Calculated properties

## FeNiGaAl (F-43m)
r2SCAN results
E_above_hull: 92 meV atom⁻¹
energy of cohesion: 4.25 eV atom⁻¹
DOS(EF): 0.44 per eV per atom
Sommerfeld parameter γ from the bare DOS at EF: 4.16 mJ/(mol K²)
ρ: 7.30 g/cm³

## Al4HfSc (No. 216)
r2SCAN results
E_above_hull: 6 meV atom⁻¹
energy of cohesion: 4.64 eV atom⁻¹
DOS(EF): 0.30 per eV per atom
Sommerfeld parameter γ from the bare DOS at EF: 4.26 mJ/(mol K²)
ρ: 5.25 g/cm³
formation energy per atom including spin-orbit coupling: -0.515 eV atom⁻¹

## IrRuAcSi2 (No. 119)
r2SCAN results
E_above_hull: 0.0 meV atom⁻¹
energy of cohesion: 6.25 eV atom⁻¹
DOS(EF): 0.43 per eV per atom
Sommerfeld parameter γ from the bare DOS at EF: 5.05 mJ/(mol K²)
ρ: 10.12 g/cm³
formation energy per atom including spin-orbit coupling: -0.987 eV atom⁻¹

## Ir3CeB2 (No. 191)
r2SCAN results
E_above_hull: 5 meV atom⁻¹
energy of cohesion: 7.04 eV atom⁻¹
DOS(EF): 0.36 per eV per atom
Sommerfeld parameter γ from the bare DOS at EF: 5.10 mJ/(mol K²)
ρ: 15.04 g/cm³
formation energy per atom including spin-orbit coupling: -0.732 eV atom⁻¹
measured: Ir3CeB2 (phase not stated): Sommerfeld coefficient = 43.98 mJ/(mol K²) (low-temperature specific heat)